Computed values

Calculations on LuZr3In2 (space group P-3m1) with HSEsol (remark: without LO-TO splitting) yield a highest Γ-point phonon frequency of 202 cm⁻¹.
With r2SCAN+rVV10, we obtain for SnPtS3Te (space group P3m1) (remark: without LO-TO splitting) a highest Γ-point phonon frequency of 325 cm⁻¹.
Calculations on Rb2ZnCl4 (space group I4/mmm) with r²SCAN (remark: without LO-TO splitting) yield a highest Γ-point phonon frequency of 220 cm⁻¹.
With PBEsol, we obtain for TaZrCN (space group P63mc) (remark: without LO-TO splitting) a highest Γ-point phonon frequency of 682 cm⁻¹.